Computed values

Within r²SCAN, Fe3CoSb4 in P2/m, no. 10 is found to have a unit cell volume (Z = 1) of 144.4 Å³. AsSeCl in P3m1, no. 156 was studied in PET-MAD-S 1.6+D3(BJ) (machine-learned potential), where its unit cell volume equals 71.15 Å³, its number of atoms in the cell equals 3 and its volume per atom equals 23.72 Å³. Within GGA-PBE, ordered Ga0.5Al0.5Sb in P3m1, no. 156 is found to have a unit cell volume of 120.5 Å³ and a number of atoms in the cell of 4. SnCdO2 in P4mm, no. 99 was studied in vdW-DF-cx, where its unit cell volume equals 225.4 Å³ and its number of atoms in the cell equals 12. Within PET-OMat-S (machine-learned potential), HfTiGe2Si2 in F222, no. 22 is found to have a unit cell volume (24 atoms) of 388.3 Å³. In4Ga3AlAs8 in P-4m2, no. 115 was studied in r²SCAN, where its unit cell volume equals 408.2 Å³ and its number of formula units Z equals 1. ZrTi3 in Cmcm, no. 63 was studied in r²SCAN+SOC, where its unit cell volume equals 301.9 Å³ and its number of formula units Z equals 4. Ag3Mg2USe6 in C2/m, no. 12 was studied in r²SCAN, where its unit cell volume (Z = 2) equals 535.2 Å³ and its volume per atom equals 22.30 Å³. Within GGA-PBEsol, K3Ba6Bi2SbO3 in C2/m, no. 12 is found to have a unit cell volume (30 atoms) of 903.9 Å³. ottemannite (tin sesquisulfide) in Pnma, no. 62 was studied in PBEsol0, where its unit cell volume (20 atoms) equals 466.2 Å³. MgSc2SnO6 in P-6m2, no. 187 was studied in MACE-MPA-0 (machine-learned potential), where its unit cell volume (Z = 1) equals 123.4 Å³ and its volume per atom equals 12.34 Å³. Within HSE03, La2CrCoO6 in R-3, no. 148 is found to have a unit cell volume (hexagonal axes) of 352.4 Å³ and a number of formula units Z of 3.